{"compound": "HfNiIr", "space_group": "P6_3/mmc, hexagonal", "method": "r²SCAN", "N(EF) including spin-orbit coupling [per eV per atom]": 0.55, "atomisation energy per atom including spin-orbit effects [eV per atom]": 6.43}